Simulation summary

With HSE06, we obtain for the ZnHgTe2 (1 1 2) surface (P-4m2, No. 115) (top layer Te, then HgZn, from the bulk band edges) a VBM depth below vacuum of 5.32 eV.